Formula	Space group	Theory	Result
Ta3VSe10	Pm	r2SCAN+D3(BJ)	unit cell volume 435.3 Å³; number of atoms in the cell 14
Er5Tl3	I4/mcm	r2SCAN+rVV10	cell volume V 874.2 Å³; number of atoms in the cell 32